Simulation summary

Formula, Symmetry, Method, Constant-volume heat capacity at 50 K [J/(mol K)], Constant-volume heat capacity at 100 K [J/(mol K)], Constant-volume heat capacity at 200 K [J/(mol K)], Constant-volume heat capacity at 298 K [J/(mol K)], Constant-volume heat capacity at 600 K [J/(mol K)], Constant-volume heat capacity at 1000 K [J/(mol K)]
hexagonal SrZnOSe, P6₃mc, r2SCAN meta-GGA, 29.2, 58.4, 81.6, 90.0, 97.2, 98.8
SrFeF5, C2/c, r2SCAN+U, 37.8, 82.6, 130.9, 150.5, 168.0, 172.2
Rb2K2HgSb2, R-3m, r2SCAN+rVV10, 116.9, 154.7, 168.7, 172.2, 174.3, 174.3
hexagonal K₂AgAuTe₂, P6̄m2, r2SCAN+rVV10, 85.8, 126.6, 143.4, 146.4, 148.8, 149.4
monoclinic BiGeTe₃, C2/m, r2SCAN+rVV10, 77.0, 108.0, 120.0, 122.5, 124.0, 124.5
triclinic GdMoO₄Br, P1̄, r2SCAN meta-GGA, 41.3, 82.6, 121.1, 139.3, 161.7, 169.4
monoclinic Pr(SO₄)Cl, P2₁/c, r2SCAN meta-GGA, 28.0, 65.8, 102.9, 123.2, 153.3, 165.9
tetragonal MgInGaSe₄, I4̄, r2SCAN+rVV10, 60.2, 112.7, 152.6, 163.8, 172.2, 173.6
Ba4Ir3TaO12, R-3m, r2SCAN meta-GGA, 94, 202, 332, 400, 468, 488
orthorhombic Cs₂RuO₄ (caesium ruthenate), Pnma, r2SCAN meta-GGA, 73.5, 107.8, 133.7, 147.0, 164.5, 170.8
ZnBeS2, Pmn21, r2SCAN meta-GGA, 13.6, 36.0, 67.6, 82.0, 94.4, 98.0
orthorhombic Cr₂SiO₄ (chromous orthosilicate), Fddd, r2SCAN+U, 14.7, 46.9, 95.2, 122.5, 156.1, 167.3
monoclinic Zr₆C₃N₂, C2/m, r2SCAN meta-GGA, 21, 82, 169, 213, 256, 267
tetragonal TbPt₂Si₂, I4/mmm, r2SCAN meta-GGA, 48.5, 77.5, 105.0, 114.5, 122.0, 123.5
CuIrF6, P-1, r2SCAN meta-GGA, 32.0, 80.0, 137.6, 164.0, 188.8, 196.0
orthorhombic Ag₂GaSbS₄, Pmn2₁, r2SCAN meta-GGA, 73.6, 125.6, 171.2, 185.6, 196.0, 198.4
Sr2CaBiN, P4/mmm, r2SCAN+rVV10, 48.5, 83.5, 109.0, 116.5, 122.5, 124.0
Fe3Co4Al, P4/mmm, r2SCAN meta-GGA, 16.0, 81.6, 153.6, 176.8, 193.6, 197.6
orthorhombic LaSeF (lanthanum fluoroselenide), Pnma, r2SCAN+rVV10, 26.1, 49.2, 65.4, 70.2, 73.5, 74.4
monoclinic CsSO₃F (cesium fluorosulfonate), P2₁/c, r2SCAN meta-GGA, 53.4, 70.8, 91.2, 106.2, 130.8, 141.6
hexagonal ScAlCO, P6₃mc, r2SCAN meta-GGA, 3.2, 19.2, 51.6, 70.4, 90.4, 96.4
trigonal LaCoSeO₆, P312, r2SCAN+U, 22.5, 55.8, 118.8, 159.3, 204.3, 216.9
orthorhombic K₂AuSb, Cmcm, r2SCAN+rVV10, 58.0, 84.4, 95.6, 97.6, 99.2, 99.6
orthorhombic SrGa₂S₄ (strontium gallium sulfide), Cccm, r2SCAN meta-GGA, 44.8, 93.8, 141.4, 157.5, 170.1, 172.9